Simulation summary

Calculations on Tl$_2$SnP$_2$O$_8$ (P-3) with r²SCAN yield an energy separation between the two highest valence bands of 0.00 eV.
With r²SCAN, we obtain for CuDySb$_2$ (P4/nmm) a (ρλ)_max (worst transport axis) of 59.4 ×10⁻¹⁶ Ω m².